Hf3ZrS8 (C2/m) by CHGNet 0.3.0+D3(BJ) (machine-learned potential) → volume of the unit cell 530.3 Å³, number of formula units Z 2
C9H3I2NO2S (C2/c) by rVV10 → volume of the unit cell 2118 Å³, number of atoms in the cell 144, volume per atom 14.71 Å³
Ga4PAs2Sb (I-4) by r²SCAN+rVV10 → volume of the unit cell 371.9 Å³, number of formula units Z 2
LaCuSeTe (R-3m) by MACE-MPA-0 (machine-learned potential) → volume of the unit cell (hexagonal axes) 657.9 Å³, number of atoms in the cell 24
LaBiSb2O8 (C2) by r²SCAN+rVV10 → volume of the unit cell (Z = 2) 311.8 Å³, volume per atom 12.99 Å³
In4SbTe3 (I4/mmm) by r²SCAN+rVV10 → volume of the unit cell 464.6 Å³, number of formula units Z 2
Rb3TlPa2Se6 (C2/m) by r²SCAN+rVV10 → volume of the unit cell 792.0 Å³, number of formula units Z 2, volume per atom 33.00 Å³
Ac2OTe4 (Amm2) by vdW-DF3-opt2 → volume of the unit cell (Z = 4) 856.5 Å³, volume per atom 30.59 Å³
Na3AuTe2 (R-3c) by r²SCAN+rVV10 → volume of the unit cell (hexagonal axes) 1095 Å³, number of formula units Z 6
PbTiCSn (P3m1) by PET-OMat-S (machine-learned potential) → volume of the unit cell 85.81 Å³, number of atoms in the cell 4, volume per atom 21.45 Å³
BiSb3Te6 (R3m) by PET-OMat-S+D3(BJ) (machine-learned potential) → volume of the unit cell (hexagonal axes, 30 atoms) 972.6 Å³
RuO4 (C2/c) by r²SCAN+D3(BJ) → volume of the unit cell (20 atoms) 291.0 Å³, volume per atom 14.55 Å³
Hg2SeTe (P3m1) by LDA → volume of the unit cell 124.0 Å³, number of atoms in the cell 4
CdSb2 (P-3m1) by OFR2 → volume of the unit cell 81.78 Å³, number of formula units Z 1, volume per atom 27.26 Å³
NiAl (P2_13) by PW91 → volume of the unit cell 99.03 Å³, number of atoms in the cell 8
Ag5In3Sb4 (Pmm2) by PBEsol → volume of the unit cell 272.7 Å³, number of atoms in the cell 12, volume per atom 22.73 Å³